Calculated properties

| Compound | Symmetry | Case | Method | Remark | Result |
|---|---|---|---|---|---|
| SrScH5 | C2/c | - | r2SCAN meta-GGA | - | distance between the nearest scandium and hydrogen atoms 2.00 Å; distance between the nearest strontium and hydrogen atoms 2.46 Å |
| TiV2W | #225 | - | r2SCAN meta-GGA | - | mean local plus induced spin moment per V atom 1.39 μ_B |
| TaNb2O7F | Cmmm | - | r2SCAN meta-GGA | - | F 2p orbital occupancy per atom 5.6; normalized first moment of the occupied F 2p projected density of states about the VBM -4.06 eV |
| BaYCuTeSe2 | #63 | - | r2SCAN+rVV10 | - | zz component of the Se electric-field-gradient tensor in its principal axis system 9.18 ×10²¹ V/m²; EFG asymmetry (Se) 0.26 |
| Sc4IrAu2Zn | R-3m | - | HSE06 hybrid DFT | - | volume 18.6 A^3/atom |
| Bi2O3(10-1) [P21/c]/CaGeN2(001) [I-42d] | - | - | r2SCAN+rVV10 | - | interfacial work of separation 1.67 J m-2; shortest film–substrate distance 1.83 Å; interfacial dipole -0.827 eV |
| Zn2(BO3)Br | #167 | - | r2SCAN meta-GGA | - | effective mass of electrons in the (001) plane 0.50 mₑ; electron mass parallel to the c-axis 0.40 mₑ |
| BSeF | #12 | - | r2SCAN+rVV10 | - | average net Bader charge per B atom 1.42 e; average net Bader charge per Se atom -0.54 e; average net Bader charge per F atom -0.87 e |
| Ni3AuP8 | #148 | - | r2SCAN meta-GGA | - | imaginary part of the dielectric constant due to interband transitions at 3 eV 32; imaginary part of the dielectric constant due to interband transitions at 5 eV 8.8 |
| Ta2SnTe6 | #12 | - | rVV10 | - | volume 30.2 A^3/atom |
| CaYAuTe3 | #11 | - | r2SCAN+rVV10 shifted to the HSE06 gap | - | long-wavelength refractive index 3.10; electronic dielectric constant 9.61; n at 589 nm 3.62; optical birefringence (λ → ∞) 0.186; birefringence (λ = 589 nm) 0.439; direct-transition absorption onset at α = 1 × 10⁴ cm⁻¹ 0.89 eV |
| Ca2PO3N | #62 | holes | HSE06 with spin–orbit coupling | - | S (600 K, doping 1e+18 cm⁻³) 669 μV K⁻¹; S (600 K, doping 1e+19 cm⁻³) 471 μV K⁻¹; S (600 K, doping 1e+20 cm⁻³) 276 μV K⁻¹; S (600 K, doping 1e+21 cm⁻³) 108 μV K⁻¹ |
| Rb6Mn2CrCl12 | #139 | - | r2SCAN+U+rVV10 | - | saturation magnetisation μ_0M_s 0.27 T; spin polarisation at the Fermi level 100 % |
| FeCo2AuN | P4/mmm | - | r2SCAN with spin–orbit coupling | - | μ_orb of N (spins ∥ c) 0.003 μ_B |
| Au2HfSSe2 | #12 | - | WC | - | calculated Eg^dir 0.234 eV |
| Ge3SiO8 | P3221 | P on Si's site | r2SCAN with HSE06 band edges | further charges may be stable | N_unpaired (q = +1) 0.00; N_unpaired (q = 0) 1 |
| BaZnGe | #187 | - | r2SCAN meta-GGA | - | distance between the nearest zinc and germanium atoms 2.54 Å; distance between the nearest barium and zinc atoms 3.54 Å |
| RbNa2SnF8 | #10 | - | HSE06 hybrid DFT | - | calculated Eg^dir 4.55 eV; calculated E_gap with SO coupling 4.55 eV |
| Rh2Ga2Ge | #164 | - | HSE06 hybrid DFT | - | calculated band-gap energy 0.00 eV |
| Cu5Ge | #12 | (100)-plane biaxial strain: -2.4% | r2SCAN meta-GGA | - | calculated band-gap energy 0.00 eV |
| Zr2Se3 | #15 | - | r2SCAN meta-GGA | - | imaginary part of the dielectric constant due to interband transitions at 0.5 eV 9.5; imaginary part of the dielectric constant due to interband transitions at 0.75 eV 10; imaginary part of the dielectric constant due to interband transitions at 1 eV 20; imaginary part of the dielectric constant due to interband transitions at 1.25 eV 16; imaginary part of the dielectric constant due to interband transitions at 1.5 eV 8.8; imaginary part of the dielectric constant due to interband transitions at 2 eV 3.7 |
| NiPt | Cmcm | - | r2SCAN meta-GGA | - | ε1 at 633 nm -8.3; imaginary part of the dielectric function at 633 nm 27 |
| La2MgO4 | Pbam | (201) surface | r2SCAN meta-GGA | - | VBM depth below vacuum 3.89 eV |
| Sc6GaTe3S2 | #12 | - | r2SCAN meta-GGA | - | electronic density of states at the Fermi level N(EF) 0.48 per eV per atom |